First-principles data

r2SCAN+D4 predicts that LuSeCl (space group Pmmn, orthorhombic) has a density of 5.84 g/cm³ and an energy above the convex hull of competing phases of 8 meV/atom. r2SCAN+U gives V2Au2F15 (space group P-1, triclinic) a maximum local moment m_max of 0.54 μB, a spontaneous magnetization of 0.00 T and an energy gain of the FM state over the most stable alternative spin configuration of -1.1 meV per magnetic atom. r2SCAN+U+rVV10 gives MnBe2F6 (space group C2/c, monoclinic) an E_form of -3.26 eV/atom. PBEsol predicts that 3C-silicon carbide (space group F-43m, cubic) (under uniaxial strain of +2% in the [110] direction) has an effective mass of electrons of 0.30 m0. In experiments on unstrained SiC (3C, F-43m), the electron mass is 0.32 m_e (conductivity). LDA gives ReWO6 (space group Pmma, orthorhombic) a softest optical mode frequency at q = 0 (negative if unstable) of 40.36 1/cm. PBE+D3(BJ) gives a two-dimensional crystal of TaSeS (space group R3m, rhombohedral) (3-layer) a cleavage energy of 0.57 J m⁻². r2SCAN+rVV10 predicts that Ra2Fr3SbBr4 (space group R-3m, rhombohedral) has a density of 6.51 g/cm³ and an energy above the convex hull of competing phases of 56 meV/atom. HSE06+D3 predicts that MnLiF4 (space group P2_1/c, monoclinic) has a calculated energy band gap of 4.40 eV. r2SCAN predicts that AlCuSi2P4 (space group I-4, tetragonal) (non-spin-polarized) has an E_form of -0.41 eV/atom. r2SCAN+rVV10 gives a (10-10)-oriented surface of ThTe (thorium monotelluride) (space group P-6m2, hexagonal) a surface formation energy of 1.06 J m⁻². PBE predicts that MnHgF6 (space group R-3, rhombohedral) has a calculated energy band gap of 1.81 eV. PBEsol predicts that Mg2HgS3 (space group P3m1, trigonal) (remark: doubtful) has an ε_∞ (isotropic average) of 5.704, a mean coefficient of linear thermal expansion at T = 300 K of 2.648 ppm/°C and an isotropically averaged refractive index n(λ → ∞) of 2.388. r2SCAN+rVV10 gives K6BiH2I (space group Fm-3m) an E_form of -0.67 eV/atom. r2SCAN gives VZrC2 (space group R3m, rhombohedral) (with the lattice vectors of ZrSiC2) an average nearest-neighbour interatomic distance of 1.976 angstrom and an average of the 4 shortest interatomic distances from the V site of 1.961 angstrom. r2SCAN gives AgMgSc (space group P-62m, hexagonal) a density of 4.73 g/cm³, an energy above the convex hull of competing phases of 3 meV/atom, a cohesive energy E_c of 3.05 eV/atom and a total DOS at the Fermi energy of 0.84 per eV per atom. LDA gives a two-dimensional crystal of tetradymite-type Sb2SeTe2 (space group R-3m, rhombohedral) (3-layer) a cleavage energy of 0.33 J m⁻². PBEsol gives B2 WMo (space group Pm-3m) a B_0 of 305 GPa. r2SCAN, from the Fermi surface predicts that Cd5Rh2 (space group Pbam, orthorhombic) has a mean free-carrier plasma frequency ω_pl of 3.93 eV. PBEsol gives CuGaSe2 (copper gallium diselenide) (space group R-3m, rhombohedral) a softest optical mode frequency at q = 0 (negative if unstable) of 59.03 1/cm. PW91 gives Al2Hf (space group I4/mmm, tetragonal) (with the lattice vectors of TiAl2) a density of states within about 0.2 eV of the Fermi energy of 0.374 states/eV per atom and a mean magnitude of the group velocity on the Fermi surface of 6.110 10⁵ m/s. r2SCAN+rVV10 gives ZrCuBi (space group P63/mmc) a density of 10.19 g/cm³, an energy above the convex hull of competing phases of 265 meV/atom, a cohesive energy E_c of 4.29 eV/atom and a total DOS at the Fermi energy of 0.80 per eV per atom. LDA predicts that a two-dimensional crystal of TlBr (thallium bromide) (in-plane ε_xx = ε_yy = +1.6%) has a softest optical mode frequency at q = 0 (negative if unstable) of 22.43 1/cm. r2SCAN, of the electrons alone, at long wavelengths predicts that GeBr2 (space group P-3) has a birefringence Δn of 0.426 and a RI of 2.258. GW (G₀W₀@r2SCAN) predicts that LiSi2P3 (space group Cc, monoclinic) has a calculated energy band gap of 1.66 eV. PBEsol gives calcite CaCO3 (space group R-3c) a softest optical mode frequency at q = 0 (negative if unstable) of 98.34 1/cm. r2SCAN+rVV10 gives HgIBr (mercury(II) bromide iodide) (space group Cmc2_1, orthorhombic) an average volume per atom of 35.7 Å³/atom. r2SCAN predicts that Cu3TlO2 (space group P-3m1, trigonal) has an E_form of -0.51 eV/atom. r2SCAN+rVV10 gives CsNiTaSe3 (space group Cmcm) (no spin) an average volume per atom of 24.0 Å³/atom. DD-r2SCANH with spin-orbit coupling predicts that KCaI3 (potassium calcium iodide) (space group Cmcm, orthorhombic) has a calculated energy band gap of 5.56 eV. r2SCAN gives Cs2GeCl6 (space group Fm-3m) an E_form of -1.65 eV/atom. As measured, it has a formation enthalpy of -1.671 eV/atom (single crystal, 298 K). PBE predicts that hexagonal lanthanum oxysulfide (at a pressure of 2 GPa) has a calculated minimum direct energy gap of 3.333 eV. HSE06 gives Al2Cs3H5 (space group Cmmm, orthorhombic) a calculated minimum direct band gap of 0.87 eV, a density of 2.86 g/cm³ and an energy above the convex hull of competing phases of 43 meV/atom.